{"compound": "tetragonal Gd2O2Te", "space_group": "I4/mmm", "method": "r2SCAN", "Neel temperature [K]": 6.8, "mean field temperature [K]": 15, "Curie Weiss temperature [K]": -29, "magnon bandwidth [meV]": 1.9, "fastest magnon speed [km/s]": 0.77}
{"compound": "monoclinic AgGeTeO6", "space_group": "C2/c", "method": "r2SCAN", "Neel temperature [K]": 57, "mean field temperature [K]": 98, "Curie Weiss temperature [K]": -73, "magnon bandwidth [meV]": 63, "fastest magnon speed [km/s]": 51, "slowest magnon speed [km/s]": 16}
{"compound": "triclinic KFe(NO3)(PO4)", "space_group": "P-1", "method": "r2SCAN+U", "Neel temperature [K]": 12, "mean field temperature [K]": 42, "Curie Weiss temperature [K]": -57, "magnon bandwidth [meV]": 4.6, "fastest magnon speed [km/s]": 2.9, "slowest magnon speed [km/s]": 0.33}
{"compound": "orthorhombic CoPO4", "space_group": "Pna21", "method": "r2SCAN+U", "Neel temperature [K]": 43, "mean field temperature [K]": 75, "Curie Weiss temperature [K]": -98, "magnon bandwidth [meV]": 12, "fastest magnon speed [km/s]": 4.4, "slowest magnon speed [km/s]": 2.7}
{"compound": "Cr3Ga", "space_group": "Pm-3n", "method": "r2SCAN", "remark": "The state that began with all its spins parallel has lost its moments, and lies 204 meV per spin above this order in r2SCAN, which is far less than parallel spins do in the model. So its spins don't follow the model, and none of these values can be relied on", "Neel temperature [K]": 968, "mean field temperature [K]": 2120, "Curie Weiss temperature [K]": -3470, "magnon bandwidth [meV]": 523, "fastest magnon speed [km/s]": 130}
{"compound": "monoclinic NaCrF4", "space_group": "P21/c", "method": "r2SCAN+U", "Neel temperature [K]": 6.5, "mean field temperature [K]": 13, "Curie Weiss temperature [K]": -11, "magnon bandwidth [meV]": 2.3, "fastest magnon speed [km/s]": 0.90, "slowest magnon speed [km/s]": 0.10}
{"compound": "tetragonal VPd5Zn", "space_group": "P4/mmm", "method": "r2SCAN", "Neel temperature [K]": 527, "mean field temperature [K]": 661, "magnon bandwidth [meV]": 350, "fastest magnon speed [km/s]": 110}
{"compound": "tetragonal TaVRhIr", "space_group": "I-4m2", "method": "r2SCAN", "Neel temperature [K]": 196, "mean field temperature [K]": 313, "Curie Weiss temperature [K]": -408, "magnon bandwidth [meV]": 134, "fastest magnon speed [km/s]": 73}
{"compound": "orthorhombic TiCoIn", "space_group": "Cmcm", "method": "r2SCAN", "Neel temperature [K]": 218, "mean field temperature [K]": 366, "Curie Weiss temperature [K]": 252, "magnon bandwidth [meV]": 324, "fastest magnon speed [km/s]": 50}
{"compound": "triclinic Li4MnNbW2O12", "space_group": "P1", "method": "r2SCAN+U", "Neel temperature [K]": 19, "mean field temperature [K]": 29, "Curie Weiss temperature [K]": 12, "magnon bandwidth [meV]": 5.7, "fastest magnon speed [km/s]": 1.7, "slowest magnon speed [km/s]": 0.45}
{"compound": "tetragonal Nb2Co2Zn", "space_group": "P4/mbm", "method": "r2SCAN", "remark": "The state that began with all its spins parallel has moments of quite other sizes, and lies 31 meV per spin above this order in r2SCAN, which is far less than in the model. So its spins don't follow the model, and none of these values can be relied on", "Neel temperature [K]": 221, "mean field temperature [K]": 312}
{"compound": "orthorhombic Mg3CrN3", "space_group": "Cmcm", "method": "r2SCAN", "Neel temperature [K]": 14, "mean field temperature [K]": 37, "Curie Weiss temperature [K]": -35, "magnon bandwidth [meV]": 19, "fastest magnon speed [km/s]": 6.4, "slowest magnon speed [km/s]": 2.0}